DFT results

Task: estimate the DFT (r2SCAN) result for MoRu5 (P-62m).
Answer: conventional cell volume 82.92 Å³ and number of formula units Z 1

Task: estimate the r2SCAN+rVV10 result for NaAlTe2 (Fdd2).
Answer: conventional cell volume 1008 Å³ and number of formula units Z 8

Q: What does DFT (PBE) give for MgCdW2O8 (P2)?
A: The conventional cell volume (12 atoms) is 146.6 Å³.

Task: estimate the DFT (PBEsol) result for Ir4Ni5 (I4/mmm).
Answer: conventional cell volume (18 atoms) 223.6 Å³

Q: What does PET-OMat-S (machine-learned potential) give for ScN (P42/mnm)?
A: The conventional cell volume (8 atoms) is 120.2 Å³.

Task: estimate the rev-vdW-DF2 result for WMo3Se5Te3 (P3m1).
Answer: conventional cell volume 266.8 Å³ and number of formula units Z 1

Task: estimate the DFT (r2SCAN) result for LaRuC (P4/nmm).
Answer: conventional cell volume (6 atoms) 118.3 Å³

Task: estimate the r2SCAN+D3(BJ) result for CdHgTe2 (Pmn21).
Answer: conventional cell volume 278.3 Å³ and number of formula units Z 2